First-principles data

Zr3IrCoNiAl3 (P-62m) was studied in r²SCAN, where its unit cell volume (18 atoms) equals 292.2 Å³ and its volume per atom equals 16.23 Å³.

K3YF6 (P21/c) was studied in optB86b-vdW, where its unit cell volume equals 370.8 Å³ and its number of formula units Z equals 2.

La2Fe5B4 (C2/m) was studied in r²SCAN, where its unit cell volume equals 293.0 Å³ and its number of formula units Z equals 2.

MgSc2NbO5N (P1) was studied in r²SCAN, where its unit cell volume (10 atoms) equals 114.7 Å³ and its volume per atom equals 11.47 Å³.

Within PET-OMAD-S (machine-learned potential), Hf4Sb2AsP (P-3m1) is found to have a unit cell volume of 164.6 Å³ and a number of formula units Z of 1.

Within r²SCAN, Pt2AuGa4 (C2/m) is found to have a unit cell volume (14 atoms) of 247.0 Å³.

Pb5Se2Te3 (C2/m) was studied in GGA-PBEsol, where its unit cell volume equals 628.7 Å³ and its number of formula units Z equals 2.

Within r2SCAN+rVV10, SnC (P3m1) is found to have a unit cell volume of 159.5 Å³ and a number of formula units Z of 5.

Within r²SCAN, LiAgCuF4 (I-4) is found to have a unit cell volume (Z = 2) of 184.7 Å³.

Within LDA, RbIBr2 (R-3m) is found to have a unit cell volume (hexagonal axes, 12 atoms) of 586.7 Å³.

Within vdW-DF-C09, LiGaO2 (P63/mmc) is found to have a unit cell volume of 88.68 Å³ and a number of atoms in the cell of 8.

Within r²SCAN, LaScMg4 (F-43m) is found to have a unit cell volume of 619.4 Å³ and a number of formula units Z of 4.

Within GGA-PBEsol, Na2SO3 (P-3) is found to have a unit cell volume of 158.0 Å³ and a number of formula units Z of 2.

Ti2WC2Si (P-6m2) was studied in r2SCAN+D3(BJ)-ATM, where its unit cell volume equals 141.6 Å³ and its number of formula units Z equals 2.

Within PBE+D3(BJ), HgSiO3 (C2/m) is found to have a unit cell volume (20 atoms) of 257.2 Å³.

LiReIr4Zn2 (P-6m2) was studied in GGA-PBE, where its unit cell volume (8 atoms) equals 114.0 Å³.

Within GGA-PBE, Rb2AuP (Cmcm) is found to have a unit cell volume (Z = 4) of 523.0 Å³.

Li8Ga (I4/mmm) was studied in mBEEF, where its unit cell volume (18 atoms) equals 306.4 Å³.

Sn5C4O (R-3m) was studied in HISS, where its unit cell volume (hexagonal axes, 30 atoms) equals 405.8 Å³.

Li5MnF8 (Cmmm) was studied in PBE+U, where its unit cell volume equals 293.7 Å³ and its number of atoms in the cell equals 28.

Within PBE+U, Mn4Sb2O9 (Pbam) is found to have a unit cell volume of 417.9 Å³ and a number of formula units Z of 2.

Within PBE+U, PtFeGe2O6 (Cmmm) is found to have a unit cell volume (20 atoms) of 216.6 Å³.

Within GGA-PBEsol, Mn2Cu3Ni3 (P4mm) is found to have a unit cell volume (Z = 1) of 90.69 Å³.

Mg3SnO (Pm-3m) was studied in GGA-PBE, where its unit cell volume equals 84.70 Å³, its number of formula units Z equals 1 and its volume per atom equals 16.94 Å³.

Mg16TiGe7Si8N32 (Cm) was studied in r2SCANh, where its unit cell volume (128 atoms) equals 1418 Å³ and its volume per atom equals 11.08 Å³.

MnAuPd (I4mm) was studied in PET-OMat-S (machine-learned potential) (remark: not the ground state), where its unit cell volume (Z = 2) equals 95.93 Å³.

Ag8Ga7SbO16 (R-3m) was studied in HSE06, where its unit cell volume (hexagonal axes) equals 1212 Å³, its number of formula units Z equals 3 and its volume per atom equals 12.63 Å³.

Within r²SCAN, PdSeS (P213) is found to have a unit cell volume (12 atoms) of 225.4 Å³.

theta-TaN (P-6m2) was studied in MACE-MPA-0 (machine-learned potential), where its unit cell volume (Z = 1) equals 21.71 Å³.

Within GGA-PBE, MoSn3S8 (R-3m) is found to have a unit cell volume (hexagonal axes) of 865.1 Å³ and a number of formula units Z of 3.

Ti4AlSiC2 (P-6m2) was studied in r2SCAN+SOC, where its unit cell volume (Z = 1) equals 106.8 Å³ and its volume per atom equals 13.36 Å³.

B19 MoPt was studied in optB88-vdW, where its unit cell volume equals 61.76 Å³ and its number of formula units Z equals 2.